With r2SCAN+U, we obtain for the magnesium iron tantalum oxide Mg₂FeTaO₆ (R3, #146) a cell volume (hexagonal axes) of 317.7 Å³ and a number of atoms in the cell of 30.
Calculations on the scandium rhodium boride Sc₂Rh₆B (Fm3̄m, #225) with DFT (r2SCAN) yield a cell volume of 507.6 Å³ and a number of atoms in the cell of 36.
Calculations on LiCr2N2 (I4/mmm) with DFT (r2SCAN) yield a cell volume of 100.8 Å³ and a number of atoms in the cell of 10.
Calculations on sodium tellurate (Na₂TeO₄) (Pbcn, #60) with r2SCAN+rVV10 yield a cell volume (Z = 4) of 358.4 Å³.